BaAlGeF in P4/nmm, calculated at 600 K
functional: r2SCAN
median group velocity of heat-carrying phonons along the direction of highest thermal conductivity: 1.5 km s⁻¹
median phonon scattering time for heat-carrying modes in the direction of best heat conduction: 4.2 ps

MnPd4Bi in C2/m
functional: r2SCAN
atomic volume: 16.6 Å³ per atom

CuNiCoS4 in Imma
functional: r2SCAN
ratio of absorption cross-section to particle volume for a small sphere suspended in water at wavelengths of 400 to 700 nm: 15 μm²/μm³
ratio of absorption cross-section to particle volume for a small sphere suspended in water at wavelengths of 700 to 1350 nm: 4.8 μm²/μm³

Mg4PdAg2In in R-3m
functional: r2SCAN
CIE 1976 lightness: 92
CIELAB a*: -2
CIE 1976 b* coordinate: 1
CIELAB chroma C*: 2

Sc2GaAlN4 in P2/m
functional: DSH
theoretical width of the largest electronic gap close to EF: 2.647 eV
theoretical gap between the highest occupied and lowest unoccupied levels: 2.647 eV

monoclinic HfMo2O8 in C2/c, (001)-plane biaxial strain: +2%
functional: r2SCAN
strain energy Es: 6.148 meV atom⁻¹
average in-plane normal stress (+ tensile, − compressive): 3.647 GPa

CaSb2SnO6 in R3
functional: LDA
formation energy from the elements: -2.02 eV atom⁻¹

Au2S in Pn-3m, electrons
functional: HSE06 with spin–orbit coupling
Seebeck coefficient α for a doping density of 1e+18/cm³ at 300 K: -379 μV/K
Seebeck coefficient α for a doping density of 1e+19/cm³ at 300 K: -193 μV/K
Seebeck coefficient α for a doping density of 1e+20/cm³ at 300 K: -63 μV/K